Simulation summary

Within HSE06, monoclinic La₄Cr₄SeS in C2/m, #12 (remark: not the ground state; doubtful) is found to have a unit cell volume of 459.8 Å³, a number of atoms in the cell of 20 and a volume per atom of 22.99 Å³.
C15 LaPt2 in Fd-3m was studied in PET-OMat-S (machine-learned potential), where its unit cell volume equals 485.7 Å³, its number of atoms in the cell equals 24 and its volume per atom equals 20.24 Å³.
Within LDA, Ba2SnS3 in P-3m1 is found to have a conventional cell volume (6 atoms) of 171.1 Å³ and a volume per atom of 28.52 Å³.
RuTe2 in Pa-3 was studied in r2SCAN+rVV10, where its volume of the unit cell equals 264.1 Å³, its number of formula units Z equals 4 and its volume per atom equals 22.01 Å³.
Ge2Y2S5 in P-3m1 was studied in r2SCAN+rVV10, where its cell volume (9 atoms) equals 205.8 Å³.
Within r2SCAN, DyRh2Ge2 in I4/mmm is found to have a unit cell volume of 173.1 Å³ and a number of formula units Z of 2.
Within r2SCAN, rhombohedral IrCo₃Si₄ in R3, #146 is found to have a unit cell volume (hexagonal axes) of 271.7 Å³ and a number of atoms in the cell of 24.
Within rev-vdW-DF2, Sb2Ga2Se3Te3 in P2/m is found to have a unit-cell volume of 275.2 Å³ and a number of formula units Z of 1.
Within PET-MAD-S 1.6 (machine-learned potential), hexagonal MoP in P6₃/mmc, #194 is found to have a conventional cell volume (8 atoms) of 115.4 Å³.
orthorhombic Cr₂Te₂ClI in Pmm2, #25 was studied in rev-vdW-DF2, where its cell volume V equals 161.4 Å³ and its number of formula units Z equals 1.
hexagonal CaNb₄O₁₁ in P6₃22, #182 was studied in r2SCAN, where its unit cell volume equals 413.4 Å³ and its number of formula units Z equals 2.
rhombohedral PdPbF₆ in R3̄, #148 was studied in HSE06 (remark: doubtful: it relaxed to a cell whose proportions differ from the given one's by over 8%), where its cell volume (hexagonal axes, Z = 3) equals 424.3 Å³.
Within PET-OMat-S (machine-learned potential), Bi2Te in P-3m1 is found to have a unit cell volume (Z = 3) of 326.7 Å³ and a volume per atom of 36.30 Å³.
Heusler Co₂TaGa was studied in r2SCAN, where its unit cell volume equals 206.2 Å³ and its number of atoms in the cell equals 16.
monoclinic KHf₂₀Ta₆C₂₄Se₄ in Pm, #6 was studied in r2SCAN, where its unit cell volume (55 atoms) equals 751.9 Å³.
CsVS3 in C2221 was studied in r2SCAN, where its conventional cell volume equals 528.8 Å³ and its number of atoms in the cell equals 20.